First-principles data

crystal, functional, remark, result
HfN(100)/Th3P4(100) junction, r²SCAN+rVV10, this method failed a lab check: work of separation, work of separation 1.76 J/m²
Ag2BaGeS4(001)/SnO2(100) junction, r²SCAN+rVV10, -, work of separation 0.732 J/m²; shortest distance across 2.42 Å; interface dipole -0.800 eV
TmIn3(100)/ScB2(10-11) junction, r²SCAN+rVV10, -, work of separation 2.32 J/m²; shortest distance across 2.53 Å; contact potential -0.17 eV
BPO4(100)/Ca4P2O(001) junction, r²SCAN+rVV10, -, work of separation 0.36 J/m²; shortest distance across 2.46 Å; interface dipole -0.26 eV
WC(11-20)/TiAl3(112) junction, r²SCAN+rVV10, -, work of separation 4.42 J/m²; shortest distance across 2.08 Å; contact potential 0.603 eV
HfIr3(100)/TbZn(100) junction, r²SCAN+rVV10, -, work of separation 4.80 J/m²; shortest distance across 2.45 Å; contact potential 0.84 eV
BeAl2O4(010)/CdTe(100) junction, r²SCAN+rVV10, -, work of separation 0.670 J/m²; shortest distance across 2.21 Å; interface dipole -0.112 eV
"Ag(111)/Na3As(10-10) junction, lattice match 2", r²SCAN+rVV10, this method failed a lab check: work of separation, work of separation 0.690 J/m²
Sc3InN(100)/As2S3(010) junction, r²SCAN+rVV10, this method failed a lab check: work of separation, work of separation 3.26 J/m²
HoRh(111)/GeSb2Te4(0001) junction, r²SCAN+rVV10, this method failed a lab check: work of separation, work of separation 1.91 J/m²
P4/mmm TiAl(001) on Fd-3m TiW(100) [bcc (100)], r²SCAN+rVV10, -, work of separation 3.94 J/m²; shortest distance across 2.59 Å; contact potential 0.830 eV
Bi2Te3(0001)/Ga2AsP(100) [zincblende (110)] junction, r²SCAN+rVV10, -, work of separation 0.31 J/m²; shortest distance across 3.02 Å